DFT results

Crystal	Space group	Case	Method	Formation energy of a vacancy of the most electronegative species [eV]	Change in total supercell magnetisation on introducing a vacancy [μB]
LaTlS$_2$	R$\bar{3}$m	neutral vacancy on the sulfur sublattice	r2SCANh	4.55	0.00